Simulation summary

[DFT-r2SCAN] Y2Si3O3N4 melilite: volume of the conventional unit cell = 282.5 Å³, number of formula units Z = 2, volume per atom = 11.77 Å³
[rev-vdW-DF2] MnTe3 (P21/m, no. 11): unit-cell volume = 207.5 Å³, number of formula units Z = 2, volume per atom = 25.93 Å³
[r2SCAN+U] Cr2O3F (Amm2, no. 38): unit cell volume (12 atoms) = 119.8 Å³
[GFN1-xTB (tight binding)] alpha-W: unit cell volume = 34.16 Å³, number of atoms in the cell = 2, volume per atom = 17.08 Å³